We ran r2SCAN+rVV10 on SnCdS2 (space group P4mm) and found that its conventional cell volume is 97.79 Å³ and its number of atoms in the cell is 4.

When Cd2MgTe3 (space group Cm) is calculated with PBEsol (remark: doubtful: it relaxed to a cell whose proportions differ from the given one's by over 8%), the conventional cell volume is 407.1 Å³, the number of formula units Z is 2 and the volume per atom is 33.93 Å³.

When BiSn3In (space group P21/m) is calculated with r2SCAN+rVV10, the conventional cell volume is 288.1 Å³, the number of atoms in the cell is 10 and the volume per atom is 28.81 Å³.

When LuWO4 (space group P2/c) is calculated with PET-OMAD-S (machine-learned potential), the conventional cell volume is 149.6 Å³ and the number of formula units Z is 2.

When PtAs (space group P63/mmc) is calculated with HSE06, the conventional cell volume is 69.99 Å³ and the number of atoms in the cell is 4.

We ran HSE06 on Ga2Li2SiS6 (space group Cc) and found that its conventional cell volume (Z = 4) is 917.4 Å³.

We ran r²SCAN on PdMo (space group Pm-3m) and found that its conventional cell volume (Z = 1) is 31.03 Å³ and its volume per atom is 15.51 Å³.

We ran r²SCAN on SnAuLi2 (space group F-43m) and found that its conventional cell volume is 271.8 Å³, its number of formula units Z is 4 and its volume per atom is 16.99 Å³.

When RuMnV2 (space group P4/mmm) is calculated with r²SCAN, the conventional cell volume (4 atoms) is 53.32 Å³.

When Pd3Pb2Ge (space group R-3m) is calculated with PBE, the conventional cell volume (hexagonal axes, 18 atoms) is 354.0 Å³.

We ran HSE06 on LaLi2KAs2 (space group C2/m) and found that its conventional cell volume (12 atoms) is 296.6 Å³ and its volume per atom is 24.72 Å³.

When GaRuCa2 (space group R3m) is calculated with HSE06, the conventional cell volume (hexagonal axes) is 343.2 Å³ and the number of atoms in the cell is 12.

We ran r²SCAN on HgBF4 (space group P-6m2) and found that its conventional cell volume is 200.2 Å³ and its number of formula units Z is 2.

We ran PBEsol on c-boron monophosphide and found that its conventional cell volume is 92.42 Å³ and its number of atoms in the cell is 8.

We ran HSE12s on Bi2Zn2Sr (space group P-3m1) and found that its conventional cell volume is 147.9 Å³ and its number of formula units Z is 1.

We ran PBE on fluorite calcium difluoride and found that its conventional cell volume (12 atoms) is 169.7 Å³.

We ran PBEsol on Rh4FeSi2 (space group R-3m) and found that its conventional cell volume (hexagonal axes) is 282.6 Å³ and its number of atoms in the cell is 21.

We ran PBEsol on ordered Hf0.5Ti1.5Sn (space group P-6m2) and found that its conventional cell volume (6 atoms) is 111.9 Å³.

We ran LDA on InBi3S6 (space group R3m) and found that its conventional cell volume (hexagonal axes, 30 atoms) is 711.9 Å³.

We ran optB88-vdW on Ir2TaScCa (space group I-4m2) and found that its conventional cell volume (10 atoms) is 210.0 Å³ and its volume per atom is 21.00 Å³.

We ran r2SCAN+rVV10 on BiSi2Se6 (space group P-1) and found that its conventional cell volume is 549.9 Å³, its number of atoms in the cell is 18 and its volume per atom is 30.55 Å³.

When Al4Pt2W2Nb (space group C222) is calculated with PET-OMAD-S (machine-learned potential), the conventional cell volume (Z = 2) is 275.6 Å³.

We ran PET-OMAD-S (machine-learned potential) on SnPbSTe (space group R3m) and found that its conventional cell volume (hexagonal axes) is 339.4 Å³ and its number of formula units Z is 3.

When InCsS2 (space group R-3m) is calculated with r²SCAN, the conventional cell volume (hexagonal axes, Z = 3) is 324.9 Å³.

When ordered PdNi3Ge0.5Si3.5 (space group Pm) is calculated with MACE-MPA-0 (machine-learned potential), the conventional cell volume is 207.3 Å³ and the number of atoms in the cell is 16.

When Rh3Ir7 (space group C2/m) is calculated with MACE-MPA-0 (machine-learned potential), the conventional cell volume (Z = 2) is 285.4 Å³ and the volume per atom is 14.27 Å³.

We ran PBE+D3(BJ) on magnesium silicon nitride (MgSiN2) (space group P-6m2) and found that its conventional cell volume is 51.43 Å³ and its number of atoms in the cell is 4.

When Al2PSb (space group P-4m2) is calculated with PBEsol, the conventional cell volume is 98.23 Å³ and the number of formula units Z is 1.

When PtSnTe4 (space group C2/m) is calculated with SCAN+rVV10, the conventional cell volume (Z = 2) is 342.6 Å³ and the volume per atom is 28.55 Å³.

We ran MACE-MPA-0 (machine-learned potential) on lutetium orthoaluminate (LuAlO3) (space group I4/mcm) and found that its conventional cell volume (Z = 4) is 198.0 Å³ and its volume per atom is 9.900 Å³.

When PdMoW2 (space group P4/nmm) is calculated with PET-MAD-S 1.6 (machine-learned potential), the conventional cell volume is 124.8 Å³ and the number of formula units Z is 2.

When VKCl6 (space group R-3) is calculated with AM05 (remark: doubtful: it relaxed to a cell whose proportions differ from the given one's by over 8%), the conventional cell volume (hexagonal axes) is 757.5 Å³ and the number of atoms in the cell is 24.